DFT results

Formula; Symmetry; Case; Functional; Remark; Result
Mg2ScLa3; P4/mmm; -; r2SCAN meta-GGA; -; "interband imaginary permittivity ε″ at 3 eV 10; interband imaginary permittivity ε″ at 5 eV 3.5"
Ni2Co13; P-1; -; r2SCAN meta-GGA; -; net spin moment 1.8 μ_B/atom
ilmenite-type SnCaO3; -; uniaxial strain ∥ [11-20]: -3%, transverse dimensions constant; HSE06 hybrid DFT; -; "calculated smallest valence-to-conduction band gap at the same k-point 5.344 eV; strain energy per atom 9.893 meV/atom; σ (uniaxial, tension positive) -7.989 GPa"
MoTaN; P4/nmm; -; HSE06 hybrid DFT; -; N(E) within ~0.4 eV of E_F 0.223 states/eV per atom
ScAgF4; Cmmm; -; r2SCAN meta-GGA; -; "Ag-site V_zz -4.46 ×10²¹ V/m²; η_Q(Ag) 0.80; Sc-site V_zz 5.58 ×10²¹ V/m²; η_Q(Sc) 0.92; abs(C_Q) for Sc 29.7 MHz; highest Sc NQR frequency 5.79 MHz"
CuPt4Fe3; P4/mmm; -; HSE06 hybrid DFT; -; calculated E_g 0.0 eV
ZnTe(100)/Ba2In2O5(100) stack; -; -; r2SCAN+rVV10 with HSE06 band edges; -; "VBM of ZnTe relative to Ba2In2O5 0.16 eV; CBM of ZnTe relative to Ba2In2O5 0.01 eV"
Ga4LaCa3; P4/mmm; -; r2SCAN meta-GGA; -; DOS at the Fermi level 0.57 per eV per atom
Al2Se3; Imm2; -; r2SCAN+rVV10; -; "mean force-constant self-term for Al 175 N/m; mean force-constant self-term for Se 138 N/m"
In2CuSbSe2; F222; -; GGA-PBEsol; -; "reflectance at 589 nm 36.78 %; index of refraction n for 589 nm light 3.674; absorption index k at 589 nm 1.183; index of refraction n for 193 nm light 1.199; absorption index k at 193 nm 2.182"
As4S5; P21/m; P = 4 GPa; rVV10; without LO-TO splitting; highest optical phonon frequency at Γ 364 cm-1
Ru0.267Co0.733Ga; Pm-3m; statistically disordered mixed crystal; r2SCAN meta-GGA; -; average sphere-integrated spin moment magnitude per Co atom 0.50 Bohr magnetons
IrNdBa2O6; Fm-3m; -; r2SCAN meta-GGA; -; highest O NQR frequency 1.11 MHz
RhCr2GaO6; C2/c; -; HSE06 hybrid DFT; -; "site magnetic moment (max.) 2.43 Bohr magnetons; saturation magnetization 0.00 T; energy advantage of parallel spin alignment over the best alternative arrangement -39 meV per magnetic atom"
PbPF7; P-1; -; r2SCAN shifted to the HSE06 gap+SOC; -; "static index of refraction (electronic only) 1.60; ε_inf 2.57; index of refraction n for 589 nm light 1.62; Δn (long-wavelength limit) 0.042; Δn(589 nm) 0.045; Abbe coefficient 54"
HfZr2Ni4P4; Pm; -; r2SCAN meta-GGA; -; "interband imaginary permittivity ε″ at 3 eV 13; interband imaginary permittivity ε″ at 5 eV 10"
Ga3Zn9Cr2; P-3m1; -; r2SCAN meta-GGA; -; "shortest Cr–Ga distance 2.57 Å; Zn–Zn nearest-neighbor distance 2.58 Å"
Ni4Pt4Fe; I4/mmm; neutral Fe-on-Ni antisite (Fe_Ni), 27-atom simulation cell; r2SCAN meta-GGA; -; "N(E) within ~0.4 eV of E_F 0.667 states/eV per atom; spin polarisation of the electronic states near the Fermi level -50.04 %; total magnetic moment per cell 26.35 Bohr magnetons; maximum site-projected spin moment 3.362 Bohr magnetons"
PtCa2SrBa; P4/mmm; -; r2SCAN meta-GGA; -; "plasma frequency ω_p 3.02 eV; rms Fermi velocity ⟨v_F²⟩^(1/2) 4.90 ×10⁵ m/s; figure of merit ρ_0λ 27.8 ×10⁻¹⁶ Ω m²; lowest Drude plasma frequency 2.97 eV; highest plasma frequency ω_p in any direction 3.10 eV; ρλ product along the best axis 25.4 ×10⁻¹⁶ Ω m²"
Pb2SnO4; P1; ε_biax = +4.5% in the (001) plane; PBE0; -; calculated smallest valence-to-conduction band gap at the same k-point 3.440 eV
SrCaIr2Fe2Ge4; C222; -; SevenNet-l3i5 (machine-learned potential); -; B_0 78 GPa
Ni7Ta6(10-14) surface; R-3m; -; r2SCAN meta-GGA; -; work function φ 4.1 eV
Ag2Na4AsP; Amm2; 300 K; r2SCAN meta-GGA; -; "50% thermal conductivity accumulation frequency 42 cm-1; 90% thermal conductivity accumulation frequency 121 cm-1"
Na3Tl3FeO8; C2/m; -; r2SCAN meta-GGA; -; modulus of the Fe atomic spin moment with SO coupling 3.10 Bohr magnetons